triclinic TiLi2Cs2O4 (P-1, triclinic); DFT-r2SCAN; electron effective mass along an axis tilted 23 degrees from [110]: 0.52 mₑ; electron effective mass along an axis tilted 16 degrees from [1−1−1]: 0.76 mₑ; electron effective mass along an axis tilted 4 degrees from [1−11]: 1.0 mₑ
CdS6I2 (C2/m); r2SCAN+rVV10; effective electron mass in the b direction: 0.37 mₑ; electron effective mass at 23° from the c axis: 0.65 mₑ; conduction-band effective mass along the [101] axis: 2.2 mₑ
triclinic C10H8BiCl3N2 (P-1, triclinic); r2SCAN+rVV10; electron effective mass along an axis tilted 13 degrees from [110]: 1.7 mₑ; electron effective mass along an axis tilted 13 degrees from [1−1−1]: 3.2 mₑ; electron effective mass along an axis tilted 8 degrees from [01−1]: 5.5 mₑ
rhombohedral Mn3CdCl8 (R-3m, rhombohedral); r2SCAN+U+rVV10; effective mass of electrons in the (001) plane: 0.52 mₑ; electron effective mass me* along the c direction: 1.4 mₑ
monoclinic Na2LiMnCO7P (P21/m, monoclinic); r2SCAN+U; electron effective mass along a direction 14° from [100]: 0.56 mₑ; effective electron mass in the b direction: 0.60 mₑ; conduction-band effective mass at 14° from the normal to the (001) plane: 0.62 mₑ
tetragonal MnLuF6 (I4/mmm, tetragonal); r2SCAN+U; effective mass of electrons in the (001) plane: 1.1 mₑ
monoclinic Be2LiNaF6 (C2/c, monoclinic); DFT-r2SCAN; effective electron mass along c*: 0.66 mₑ; effective electron mass in the b direction: 0.66 mₑ; effective electron mass in the a direction: 0.70 mₑ
ZnV3O(PO4)3 (P21/m); r2SCAN+U; effective electron mass in the a direction: 39 mₑ; effective electron mass in the b direction: 50 mₑ
orthorhombic Li7H5O (Cmcm, orthorhombic); DFT-r2SCAN; electron effective mass me* along the c direction: 0.33 mₑ; effective electron mass in the a direction: 1.1 mₑ; effective electron mass in the b direction: 4.4 mₑ
monoclinic C2H10Cl2N2O (P21/c, monoclinic); r2SCAN+rVV10; effective electron mass in the b direction: 1.1 mₑ; electron effective mass along an axis tilted 23 degrees from [101]: 1.3 mₑ; electron effective mass along an axis tilted 5 degrees from [10−1]: 3.8 mₑ
monoclinic C2H4NaO6P (P2/c, monoclinic); r2SCAN+rVV10; effective electron mass in the b direction: 2.3 mₑ; electron effective mass at 10° from the c axis: 11 mₑ; CB effective mass me* at 10° from the a* direction: 38 mₑ
TiO2 (C2/m); DFT-r2SCAN; effective electron mass in the b direction: 0.98 mₑ; electron effective mass along a direction 11° from [100]: 2.6 mₑ; conduction-band effective mass at 11° from the normal to the (001) plane: 9.9 mₑ; vs measured: TiO2 (anatase, I41/amd): electron mass = 1 m_e (single crystal)
monoclinic C12H12N4O8P2Zn2 (P21/c, monoclinic); r2SCAN+rVV10; electron effective mass at 16° from the c axis: 3.9 mₑ; CB effective mass me* at 16° from the a* direction: 34 mₑ
trigonal MnZnMgF6 (P-31c, trigonal); r2SCAN+U; effective mass of electrons in the (001) plane: 0.51 mₑ; electron effective mass me* along the c direction: 0.56 mₑ
tetragonal ZnF2 (P42/nmc, tetragonal); DFT-r2SCAN; effective mass of electrons in the (001) plane: 0.44 mₑ; electron effective mass me* along the c direction: 0.46 mₑ
Y3AlSe6 (Cmc21); r2SCAN+rVV10; effective electron mass in the a direction: 0.29 mₑ; effective electron mass in the b direction: 1.4 mₑ; electron effective mass me* along the c direction: 2.6 mₑ
orthorhombic SnBaS3 (Cmcm, orthorhombic); r2SCAN+rVV10; effective electron mass in the a direction: 0.16 mₑ; effective electron mass in the b direction: 0.23 mₑ; electron effective mass me* along the c direction: 0.30 mₑ
monoclinic RhMgCa2O6 (C2/m, monoclinic); DFT-r2SCAN; me* (⊥ bc): 0.59 mₑ; electron effective mass me* along the c direction: 1.1 mₑ; effective electron mass in the b direction: 1.1 mₑ
tetragonal Np2KCsO7 (P4/mmm, tetragonal); DFT-r2SCAN; effective mass of electrons in the (001) plane: 2.1 mₑ
trigonal YSrIO6 (P-31c, trigonal); DFT-r2SCAN; effective mass of electrons in the (001) plane: 0.68 mₑ; electron effective mass me* along the c direction: 0.93 mₑ
orthorhombic AuCsSe2 (Cmcm, orthorhombic); r2SCAN+rVV10; electron effective mass me* along the c direction: 0.29 mₑ; effective electron mass in the b direction: 1.4 mₑ; effective electron mass in the a direction: 2.4 mₑ
trigonal Bi2Mg2Sr (P-3m1, trigonal); r2SCAN+rVV10; effective mass of electrons in the (001) plane: 0.18 mₑ; electron effective mass me* along the c direction: 0.42 mₑ
arsenopyrite FeAsS; DFT-r2SCAN; conduction-band effective mass at 21° from the normal to the (001) plane: 2.3 mₑ; electron effective mass along a direction 21° from [100]: 3.1 mₑ; effective electron mass in the b direction: 4.0 mₑ
orthorhombic C2H2Cl2Cu2N3 (Pnna, orthorhombic); r2SCAN+rVV10; effective electron mass in the b direction: 3.1 mₑ; effective electron mass in the a direction: 8.3 mₑ; electron effective mass me* along the c direction: 20 mₑ
monoclinic NpThNa2N4 (P2/m, monoclinic); DFT-r2SCAN; effective electron mass in the b direction: 0.84 mₑ; electron effective mass at 4° from the c axis: 1.4 mₑ; CB effective mass me* at 4° from the a* direction: 8.9 mₑ
monoclinic Be2TlRbF8 (C2/m, monoclinic); DFT-r2SCAN; effective electron mass in the b direction: 1.1 mₑ; effective electron mass in the a direction: 1.4 mₑ; effective electron mass along c*: 4.6 mₑ
monoclinic NbNaS6 (Cc, monoclinic); DFT-r2SCAN; electron effective mass at 3° from the c axis: 2.6 mₑ; CB effective mass me* at 3° from the a* direction: 5.8 mₑ; effective electron mass in the b direction: 6.8 mₑ
orthorhombic CuBaH3 (Cmc21, orthorhombic); DFT-r2SCAN; effective electron mass in the b direction: 0.89 mₑ; electron effective mass me* along the c direction: 1.3 mₑ; effective electron mass in the a direction: 1.7 mₑ
PbCm2Br2 (P-3m1); r2SCAN+rVV10; effective mass of electrons in the (001) plane: 0.32 mₑ; electron effective mass me* along the c direction: 0.90 mₑ
tetragonal ScCeO2Se (P4mm, tetragonal); DFT-r2SCAN; effective mass of electrons in the (001) plane: 2.3 mₑ; electron effective mass me* along the c direction: 42 mₑ
monoclinic FrSbCl6 (C2/c, monoclinic); r2SCAN+rVV10; me* (⊥ bc): 1.3 mₑ; effective electron mass in the b direction: 2.8 mₑ; electron effective mass me* along the c direction: 4.0 mₑ
tetragonal Cu2YErO2S2 (P4mm, tetragonal); DFT-r2SCAN; effective mass of electrons in the (001) plane: 0.31 mₑ; electron effective mass me* along the c direction: 0.59 mₑ